First-principles data

Q: What does r²SCAN give for Rb4MgCdPb2 (C2/m, no. 12)?
A: The mean phonon frequency (Rb) is 55 cm-1, the mean phonon frequency (Mg) is 167 cm-1, the mean phonon frequency (Cd) is 74 cm-1 and the mean phonon frequency (Pb) is 56 cm-1.

Task: estimate the r²SCAN result for Li4Be3(PO4)3Br (P-43n).
Answer: mean phonon frequency (Li) 375 cm-1, mean phonon frequency (Be) 681 cm-1, mean phonon frequency (P) 661 cm-1, mean phonon frequency (O) 551 cm-1 and mean phonon frequency (Br) 87 cm-1

Q: What does r²SCAN give for Y2CuAuO4 (P-6m2, no. 187)?
A: The mean phonon frequency (Y) is 177 cm-1, the mean phonon frequency (Cu) is 160 cm-1, the mean phonon frequency (Au) is 86 cm-1 and the mean phonon frequency (O) is 434 cm-1.

Q: What does r²SCAN give for orthorhombic-I ZrO2 (Pbca)?
A: The mean phonon frequency (Zr) is 231 cm-1 and the mean phonon frequency (O) is 445 cm-1.